formula  symmetry  system  method  result
SrAu₂Al₅  Immm, No. 71  -  r²SCAN  ħω_p,a 5.7 eV; b-axis plasma energy 4.3 eV; ħω_p,c 4.6 eV
MnFe5  Amm2  -  r²SCAN  V_zz(Mn) 3.15 ×10²¹ V/m²; electric field gradient asymmetry η at the manganese nucleus 0.57; absolute value of the nuclear quadrupole coupling constant of manganese 25.2 MHz; highest ν_NQR(Mn) 7.15 MHz
Li₂ThS₃  C2/m, No. 12  -  r²SCAN  theoretical min. direct gap (incl. SOC) 2.95 eV
film of Te₂O₅ (001) on cubic CdS (110)  -  -  r2SCAN+rVV10  ideal work of separation 0.57 J/m²; shortest interatomic distance across the interface 2.18 Å
Ba₂SrWO₆  C2/m, No. 12  N substituting for O, Wyckoff 8j, x = 0.04, y = 0.27, z = 0.32  r2SCAN with HSE06 band edges  E(2+/3+) - E_VBM 0.72 eV; E_CBM - E(2+/3+) 3.58 eV; E(1+/2+) - E_VBM 1.81 eV; E_CBM - E(1+/2+) 2.49 eV; E(1-/1+) - E_VBM 2.02 eV; E_CBM - E(1-/1+) 2.28 eV
CaCo₂As₂  P4/nmm, No. 129  -  r²SCAN  minimum cobalt–arsenic bond distance d_min 2.32 Å; minimum calcium–arsenic bond distance d_min 3.10 Å
CdI₂Cl₃  P1̄, No. 2  -  r2SCAN+rVV10  bulk modulus K 14 GPa
Li₁₀Ni₇Co₃O₂₀  C2/m, No. 12  -  r2SCAN+U  net spin moment 0.00 μB per atom
Tl₂NpCl₆  P2₁/c, No. 14  -  HSE06  theoretical E_g 3.34 eV
Mo₂Pb₃Sb  Fmm2, No. 42  -  PBEsol  ΔH_f 0.27 eV per atom
AgGaCl3Br  P1  +1% uniaxial strain along [100]  HSE06  theoretical min. direct gap 4.744 eV
ZrRh₂Si₂  I4/mmm, No. 139  -  r²SCAN  elastic stiffness C11 325 GPa; elastic stiffness C12 147 GPa; elastic stiffness C13 131 GPa; elastic stiffness C33 359 GPa; elastic stiffness C44 89.9 GPa; elastic stiffness C66 148 GPa